{"formula": "orthorhombic Ga₂Ge₂S₅", "sg": "Pna2₁, No. 33", "xc": "r2SCAN meta-GGA", "conventional cell volume (36 atoms) [Å³]": 823.3}